DFT results

r2SCAN run on LiSr4B3N6 (Im-3m) finished: ρ = 3.81 g/cm^3, formation energy with respect to competing phases = -39 meV/atom, cohesive energy E_c = 5.28 eV/atom [experiment: density = 3.797 g/cm³ (cubic, X-ray density)]
r²SCAN+U run on 4H-MnO3Sr (P63/mmc) finished: ρ = 5.42 g/cm^3, formation energy with respect to competing phases = -31 meV/atom
r2SCAN run on Al3O4 (C2/m) finished: ρ = 3.31 g/cm^3, formation energy with respect to competing phases = 53 meV/atom, cohesive energy E_c = 6.26 eV/atom, DOS at the Fermi level = 0.03 per eV per atom
PBEsol run on AlCTa3 (Cmcm) finished: ρ = 13.24 g/cm^3, formation energy with respect to competing phases = 25 meV/atom, DOS at the Fermi level = 0.38 per eV per atom
r2SCAN run on Be3As2 (P-4m2) finished: ρ = 4.00 g/cm^3, cohesive energy E_c = 3.59 eV/atom
r2SCAN run on Co6Ir (R-3m) finished: ρ = 11.18 g/cm^3, cohesive energy E_c = 5.06 eV/atom, DOS at the Fermi level = 0.70 per eV per atom
r2SCAN run on Nb6O16Sr (Amm2) finished: ρ = 5.04 g/cm^3, formation energy with respect to competing phases = 19 meV/atom, cohesive energy E_c = 6.70 eV/atom
r2SCAN run on Ca2CoGa3 (P63/mmc) finished: ρ = 5.15 g/cm^3
r²SCAN+D4 run on Pt6SbAsTe2 (P21/m) finished: ρ = 13.38 g/cm^3, formation energy with respect to competing phases = 47 meV/atom, DOS at the Fermi level = 0.35 per eV per atom
r2SCAN run on AlB2InP4 (I-42m) finished: ρ = 3.555 g/cm^3, average nearest-neighbor distance ⟨d_NN⟩ = 2.150 angstrom, lattice constant a = 5.000 angstrom, c = 10.74 angstrom, average nearest-neighbor distance at the 2-coordinate P site = 2.070 angstrom
a learned potential run on germanium-silicon-arsenic-selenium-sulfur glass (9 at.% Ge, 9 at.% Si, 33 at.% As, 9.3 at.% Se and 39.7 at.% S) finished: mass density = 3.083 g/cm^3, atomic density = 34.473 atoms/nm³, mean coordination number = 2.695
r²SCAN+U+rVV10 run on MnWO4(SeO3) (P-1) finished: ρ = 6.07 g/cm^3, formation energy with respect to competing phases = 111 meV/atom
PBEsol run on PbSe2Te2Zn3 (Cm) finished: ρ = 6.137 g/cm^3, average nearest-neighbor distance ⟨d_NN⟩ = 2.554 angstrom, lattice constant a = 15.48 angstrom, b = 4.170 angstrom, c = 7.227 angstrom, β angle of the conventional unit cell = 108.8 °
r2SCAN run on titanium-silicon-nitrogen glass (55 at.% Ti, 20 at.% Si and 25 at.% N) (remark: a learned potential made the glass) finished: mass density = 4.48 g/cm^3
r2SCAN run on In8BiAs7 (F-43m) finished: ρ = 5.78 g/cm^3, formation energy with respect to competing phases = 26 meV/atom, cohesive energy E_c = 2.92 eV/atom, DOS at the Fermi level = 0.00 per eV per atom
r²SCAN+rVV10 run on AcLaO2Te (Cmcm) finished: ρ = 7.50 g/cm^3, formation energy with respect to competing phases = 2 meV/atom, cohesive energy E_c = 6.58 eV/atom
r2SCAN run on Hf3Fe4In (R-3m) finished: ρ = 12.11 g/cm^3, average nearest-neighbor distance ⟨d_NN⟩ = 2.647 angstrom, lattice constant a = 4.393 angstrom, c = 21.51 angstrom, average nearest-neighbor distance at the 8-coordinate In site = 2.721 angstrom
r2SCAN run on Cs2Se4Si (C2/m) finished: ρ = 3.96 g/cm^3, formation energy with respect to competing phases = -24 meV/atom, cohesive energy E_c = 3.35 eV/atom
r²SCAN+rVV10 run on indium-germanium-arsenic-selenium glass (10 at.% In, 23 at.% Ge, 35 at.% As and 32 at.% Se) (remark: a learned potential made the glass) finished: mass density = 4.97 g/cm^3
r2SCAN run on Hf2La2O7 (P21) finished: ρ = 7.91 g/cm^3 [experiment: Hf2La2O7 (pyrochlore, Fd-3m): density = 7.84 g/cm³]
r²SCAN+rVV10 run on amorphous Ta63La37 oxide (remark: a learned potential made the glass) finished: mass density = 7.388 g/cm^3, E-modulus = 86.176 GPa, average cation coordination number = 6.438, mean bond length = 2.199 angstrom, formation energy E_f = -3.341 eV/atom
r²SCAN+rVV10 run on F2RuS (C2/m) finished: ρ = 4.84 g/cm^3, formation energy with respect to competing phases = 212 meV/atom, cohesive energy E_c = 4.17 eV/atom
r²SCAN+U run on BaSr2Cu3O6 (P6/mmm) finished: ρ = 5.04 g/cm^3, formation energy with respect to competing phases = 289 meV/atom
r²SCAN+rVV10 run on amorphous As23Ge11Se66 (remark: a learned potential made the glass) finished: mass density = 4.31 g/cm^3
r2SCAN run on Au2CdSiSe4 (I-42m) finished: ρ = 6.968 g/cm^3, average nearest-neighbor distance ⟨d_NN⟩ = 2.430 angstrom, lattice constant a = 5.888 angstrom, c = 11.69 angstrom, average nearest-neighbor distance at the 4-coordinate Au site = 2.601 angstrom
r2SCAN run on AgLaO3 (Pnma) finished: ρ = 6.87 g/cm^3, formation energy with respect to competing phases = 58 meV/atom, cohesive energy E_c = 5.00 eV/atom
r2SCAN run on BGa2In2N5 (R3m) finished: ρ = 6.223 g/cm^3, average nearest-neighbor distance ⟨d_NN⟩ = 1.863 angstrom, lattice constant a = 3.230 angstrom, c = 39.87 angstrom, mean distance between the N site and its first-shell neighbors = 1.973 angstrom
r2SCAN run on chalcopyrite BeP2Sn finished: ρ = 3.96 g/cm^3, formation energy with respect to competing phases = 4 meV/atom, cohesive energy E_c = 3.75 eV/atom
r²SCAN+rVV10 run on In2MgP4S12 (P2) finished: ρ = 3.01 g/cm^3, formation energy with respect to competing phases = 1 meV/atom, cohesive energy E_c = 3.67 eV/atom
r2SCAN run on Al22Mg7O40 (Cm) finished: ρ = 3.61 g/cm^3, formation energy with respect to competing phases = 41 meV/atom, cohesive energy E_c = 6.19 eV/atom
r²SCAN+D4 run on Bi2Se3 (C2/m), no spin finished: ρ = 7.18 g/cm^3, DOS at the Fermi level = 0.052 per eV per atom [experiment: Bi2Se3 (R-3m): density = 7500 kg/m³]
r²SCAN+rVV10 run on LaPdSr (Cmcm) finished: ρ = 5.34 g/cm^3, formation energy with respect to competing phases = 42 meV/atom, cohesive energy E_c = 4.03 eV/atom, DOS at the Fermi level = 0.88 per eV per atom